formula	symmetry	case	method	result
Y2Ag2Te	P-6m2, no. 187	on the lattice of Y2Cu2Te	MACE-MPA-0 (machine-learned potential)	lowest q = 0 optical phonon frequency ν_opt (minus sign if imaginary) -60.90 1/cm
Be2Mg2SeTe3	P-4m2	on the lattice of Be2Mg2STe3	DFT-HSE06	lowest q = 0 optical phonon frequency ν_opt (minus sign if imaginary) 32.81 1/cm
CsCu2BiCl6	R-3, no. 148	-	DFT-PBEsol	lowest q = 0 optical phonon frequency ν_opt (minus sign if imaginary) 22.80 1/cm; average ε∞ 3.642; isotropically averaged refractive index n(λ → ∞) 1.908; optical anisotropy Δn (ne − no) -0.365
Mn2MoN	R3m, no. 160	-	PET-OMat-S (machine-learned potential)	lowest q = 0 optical phonon frequency ν_opt (minus sign if imaginary) 91.06 1/cm
YV2Sn2	I4/mmm	on the lattice of YV2Ge2	DFT-PBEsol	lowest q = 0 optical phonon frequency ν_opt (minus sign if imaginary) 79.42 1/cm
YCu4Ag	F-43m, no. 216	on the lattice of YPd4Ag	PET-OMat-S (machine-learned potential)	lowest q = 0 optical phonon frequency ν_opt (minus sign if imaginary) 64.62 1/cm
YCoNiB2	I-4m2, no. 119	-	SevenNet-0 (machine-learned potential)	lowest q = 0 optical phonon frequency ν_opt (minus sign if imaginary) 138.9 1/cm
ZrPtZn	Cmcm	-	DFT-HSE06	lowest q = 0 optical phonon frequency ν_opt (minus sign if imaginary) 69.29 1/cm
CaAg4Sb2	R-3m, no. 166	-	DFT-HSE06	lowest q = 0 optical phonon frequency ν_opt (minus sign if imaginary) 46.21 1/cm
Cs2Pt3Te4	Fmmm, no. 69	-	DFT-PBEsol	lowest q = 0 optical phonon frequency ν_opt (minus sign if imaginary) 36.53 1/cm
AuZrAsO5	C2/c, no. 15	-	SevenNet-0 (machine-learned potential)	lowest q = 0 optical phonon frequency ν_opt (minus sign if imaginary) -155.5 1/cm
cubic spinel ZnGa2O4	-	+3% uniaxial strain along [110], other dimensions held	SevenNet-0+D3(BJ) (machine-learned potential)	lowest q = 0 optical phonon frequency ν_opt (minus sign if imaginary) 108.9 1/cm